DFT results

At the r²SCAN+D4 level, 1T-SiTe2 [P-3m1, trigonal] shows a formation energy of 0.0 eV/atom.
According to DFT (PBE), Cs2Sb [Pnma] (remark: it relaxed far from the starting structure) has a formation energy of -0.4 eV/atom.
At the DFT (PBEsol) level, Hf2MnCdC [P4/mmm, tetragonal] shows a formation energy of -0.3 eV/atom.
According to PET-OMAD-S (machine-learned potential), Cd2Hg2ZnSe5 [I-4m2, tetragonal] has a formation energy of -0.4 eV/atom.
According to hybrid DFT (HSE06), Rb2Pb2S3 [C2/m, monoclinic] has a formation energy of -0.8 eV/atom.
At the r²SCAN+rVV10 level, AlInSe4 [C2/m, monoclinic] shows a formation energy of -0.6 eV/atom.
At the DFT (r2SCAN) level, Ba2Pt2Al [C2/c, monoclinic] shows a formation energy of -0.9 eV/atom.
According to DFT (r2SCAN), ScAu7Zn5 [Imm2] has a formation energy of -0.3 eV/atom.